Calculated properties

Crystal & Space group & System & Theory & Remark & Mean Fermi velocity [10⁵ m/s] \\
\hline
Cu-Ni compound CuNi & Pmma & - & r²SCAN & doubtful & 2.281 \\
lead(II) sulfide & Pm-3m & at 6 GPa & vdW-DF3-opt1 & - & 5.582 \\
Au-Pd-In compound AuPd2In & I4/mmm & - & mBEEF & doubtful & 10.20 \\